Calculated properties

KGdW₂O₈ in C2/c, temp. 300 K; r²SCAN; 100 × F_cubic/F_harmonic at classical thermal displacements: 15; percentage contribution of four-phonon processes to the scattering of heat-carrying phonons: 8; percentage of lattice thermal conductivity from wave-like tunnelling: 26